DFT results

compound & symmetry & functional & unit cell volume (Z = 2) [Å³] \\
\hline
TiSe & P6$_3$mc & HSE06 hybrid DFT & 100.4 \\